Computed values

## tetragonal Cs₂IBr [P4/mmm, tetragonal]
PET-OMAD-S (machine-learned potential) results
ΔE_mix vs. Pm-3m CsBr and Pm-3m CsI: 14.82 meV per atom